crystal	symmetry	system	lab value	method	result
Cu2GaAlSe4	No. 121	at 600 K	-	r2SCAN	median mean free path (MFP) of heat-conducting phonons 74 nm; median heat-carrier speed 2.4 km s⁻¹; median phonon scattering time for heat-carrying modes 25 ps
Hf6CoCu	No. 139	-	-	r2SCAN	plasma frequency 2.62 eV; root-mean-square Fermi velocity 2.82 ×10⁵ m/s; product of electrical resistivity ρ and carrier mean free path λ 22.0 ×10⁻¹⁶ Ω m²; ħω_p,min 2.01 eV; ω_p,max 2.87 eV; best-axis ρλ 17.8 ×10⁻¹⁶ Ω m²
ZnO	No. 160	+4.5% uniaxial strain along [0001]	-	PBEsol	lowest q = 0 optical phonon frequency ν_opt (minus sign if imaginary) 77.90 cm^-1
Ti2NbPtN	No. 123	-	-	r2SCAN	Ti-projected spin moment magnitude from a calculation with spin-orbit coupling 0.23 μ_B; Nb-projected spin moment magnitude from a calculation with spin-orbit coupling 0.17 μ_B; total m_s (with SOC) 1.08 μB per formula unit
LuRu2Sn	No. 225	-	-	r2SCAN	ρ_calc 12.00 g/cm³; formation energy with respect to competing phases 62 meV atom⁻¹; cohesive energy of the solid 5.48 eV per atom; total DOS at the Fermi energy 1.04 per eV per atom
SrCu2(SeO3)2Cl2	No. 4	-	-	HSE06	calculated energy band gap 3.58 eV
BiMg2MnO6	No. 146	-	-	r²SCAN+U	μ_0M_s 0.21 T
VCrMnGe	No. 216	-	-	r2SCAN	modulus of elasticity in shear 94.7 GPa; Young's modulus 244 GPa; negative ratio of transverse to axial strain 0.29; ρ_calc 7.74 g/cm³; K 190 GPa; universal anisotropy index (5G_V/G_R + K_V/K_R − 6) 0.92
Ag2ZnSiS4	Pmn21	-1% biaxial strain in the (001) plane	unstrained Ag2ZnSiS4 (Pc): optical gap 3.28 eV	B1WC	calculated energy band gap 2.47 eV
Zn4Mn5Te3O18	C2/c	-	-	r²SCAN+U	d_NN(Te–O) 1.90 angstrom; d_NN(Zn–O) 1.90 angstrom; d_NN(Mn–O) 2.03 angstrom
Ca3AlN3	No. 14	-	-	r2SCAN	magnetic moment 0.00 μ_B/atom
hexagonal Sm(0001)/orthorhombic BaSiN2(010)	-	-	-	r²SCAN+rVV10	shortest interatomic distance across the interface 2.58 angstrom; interface dipole 3.46 eV
ZrS2	P63mc	-	ZrS2 (P-3m1): thermal conductivity 2.22 W/(m K)	rVV10	lowest q = 0 optical phonon frequency ν_opt (minus sign if imaginary) 22.92 cm^-1; κ_L (⊥ c, 300 K) 11.20 W/(m·K)
YCuF4	No. 125	-	-	r2SCAN	volume per atom 13.1 A^3/atom
VNi4Cu3	I4/mmm	-	-	r2SCAN	V_zz at the V nucleus -0.92 ×10²¹ V/m²; η_Q(V) 0.00; magnitude of e²qQ/h at the V site 1.15 MHz; highest zero-field quadrupole resonance frequency of the V nuclei 0.247 MHz; V_zz at the Ni nucleus -2.52 ×10²¹ V/m²; η_Q(Ni) 0.35
CsLu4F13	No. 8	-	CsLu4F13 (phase not stated): density 5.8 g/cm³	r²SCAN0	calculated fundamental gap including spin–orbit effects 9.51 eV; ρ_calc 6.00 g/cm³; formation energy with respect to competing phases 62 meV atom⁻¹
AlBN2	No. 122	-	-	r2SCAN	B_0 279 GPa
ZnIn3Ga3Ge2	No. 189	-	-	r2SCAN	product of resistivity and electron mean free path along the least favourable axis 11.9 ×10⁻¹⁶ Ω m²
Zn2TiO4	No. 74	-	-	r2SCAN	V_zz at the Ti nucleus -3.76 ×10²¹ V/m²; η_Q(Ti) 0.56; magnitude of e²qQ/h at the Ti site 22.5 MHz; highest zero-field quadrupole resonance frequency of the Ti nuclei 4.66 MHz
(1 0 1) Sc2RuIn surface	No. 123	outermost layer a half-occupied layer of Ru, subsurface Sc	-	r2SCAN	WF 3.65 eV
Ca12Be17O29	No. 216	-	-	r²SCAN shifted to the HSE06 gap	direct absorption edge (α = 10 μm⁻¹) 7.49 eV; absorption coefficient at 589 nm from direct transitions 0.00 per μm; η_max of an ideal 0.5 μm thick solar cell (direct transitions only) 0.0 %
SrMg2PtGe	No. 107	-	-	r2SCAN	per-atom electron population of the occupied Pt(5d) states 9.4; mean energy of the filled platinum 5d states measured from the Fermi level -3.03 eV; per-atom electron population of the occupied Ge(4s) states 1.7; mean energy of the filled germanium 4s states measured from the Fermi level -8.22 eV; per-atom electron population of the occupied Ge(4p) states 4.1; mean energy of the filled germanium 4p states measured from the Fermi level -1.99 eV
V3SbO9	No. 9	-	-	r2SCAN	E_above_hull 32 meV atom⁻¹; cohesive energy of the solid 5.51 eV per atom; ρ_calc 3.17 g/cm³; ΔH_f (incl. SOC) -2.265 eV per atom
AgSO4·H2O	No. 2	-	-	r2SCAN	E_above_hull 0.0 meV atom⁻¹; cohesive energy of the solid 3.78 eV per atom; ρ_calc 3.65 g/cm³
Zr6PtSb2	P-62m	(11-20) surface, ending in 2 Zr over PtSb2 and, on the other side, ending in Zr over 2 Zr	-	r2SCAN	mean specific surface energy 1.64 J/m²; mean tensile surface stress averaged over in-plane directions 0.7 N/m
Sc2Rh5CuSi2	No. 127	-	-	r2SCAN	imaginary part of the dielectric constant due to interband transitions at 0.5 eV 60; imaginary part of the dielectric constant due to interband transitions at 0.75 eV 39; imaginary part of the dielectric constant due to interband transitions at 1 eV 29; imaginary part of the dielectric constant due to interband transitions at 1.25 eV 31; imaginary part of the dielectric constant due to interband transitions at 1.5 eV 33; imaginary part of the dielectric constant due to interband transitions at 2 eV 24
SrPbMo2O8	No. 119	-	-	r2SCAN	average QTAIM charge of Sr 1.70 e; average QTAIM charge of Pb 1.57 e; average QTAIM charge of Mo 2.69 e; average QTAIM charge of O -1.08 e
HfTiNi2W2	No. 44	-	-	PET-OMat-S (machine-learned potential)	lowest q = 0 optical phonon frequency ν_opt (minus sign if imaginary) 48.53 cm^-1
MnFeCo3Ni2Pd	No. 2	-	-	HSE06	density of states within about 0.4 eV of the Fermi energy 0.260 states/eV per atom; spin polarization around the Fermi energy -23.20 %; highest spin moment of any atom 4.018 μ_B
Fe2Co2Ni3Pt	No. 69	-	-	PBEsol	average distance from Pt to its 12 nearest neighbors 2.521 angstrom
rock-salt BaO	Fm-3m	electrons	-	r²SCAN+SOC	absolute Seebeck coefficient S(T = 300 K) at doping level N = 1e+18 cm⁻³ -515 μV/K; absolute Seebeck coefficient S(T = 300 K) at doping level N = 1e+19 cm⁻³ -319 μV/K; absolute Seebeck coefficient S(T = 300 K) at doping level N = 1e+20 cm⁻³ -140 μV/K; absolute Seebeck coefficient S(T = 300 K) at doping level N = 1e+21 cm⁻³ -36 μV/K
Ba2RhO3F	No. 129	at 300 K	-	r2SCAN	median mean free path (MFP) of heat-conducting phonons 19 nm; median heat-carrier speed 2.3 km s⁻¹; median phonon scattering time for heat-carrying modes 7.6 ps